Computed values

1. Pt3 V1 (Pm-3m): HSE06 total spin moment per formula unit 1.70 μB